| Compound | Space group | Case | Functional | Result |
|---|---|---|---|---|
| TiV3 | Cmcm | - | PBEsol+DMFT | largest long-lived d-shell local moment in the paramagnetic state 0.465 μB; highest instantaneous on-site magnetic moment of the d electrons 1.987 μB; quasiparticle mass enhancement 1.374 |
| YSc₂N₃ | P3̄m1 | S-for-N substitution (S(N)), site 1b at 0 0 0.5, in the growth that favours it most | r²SCAN with HSE06 band edges | charge-state +1 formation energy (E_F at the VB maximum) 0.06 eV; charge-state 0 formation energy (E_F at the VB maximum) 0.97 eV |